crystal & space group & method & single-layer strain on separation from the parent crystal [%] & bulk layer spacing d [Å] & min. interlayer contact length [Å] \\
\hline
NSr$_2$ & No. 166 & r2SCAN+rVV10 & 0.3 & 6.96 & 4.78 \\